1. K₃Eu(BO₃)₂ (Pnnm): r2SCAN shifted to the HSE06 gap long-wavelength refractive index 1.65, optical dielectric constant 2.73, real part of the complex refractive index at 589 nm 1.71, long-wavelength birefringence 0.080, birefringence value (Δn) at λ = 589 nm 0.123, Abbe number (ν_d) 10